DFT results

- tetragonal calcium aluminum selenide (CaAl2Se4) (I422): PET-MAD-S 1.6 (machine-learned potential) volume of the conventional unit cell (14 atoms) 354.8 Å³
- orthorhombic Pb3(B3O7)(NO3) (Pnma): B3LYP volume of the unit cell 997.6 Å³, number of atoms in the cell 68
- rhombohedral BaSrHfZrO6 (R-3m): PET-MAD-S 1.6 (machine-learned potential) volume of the conventional unit cell (hexagonal axes) 864.3 Å³, number of formula units Z 6
- cubic intermetallic Ag9In4 (P-43m): r2SCAN meta-GGA unit cell volume 978.1 Å³, number of formula units Z 4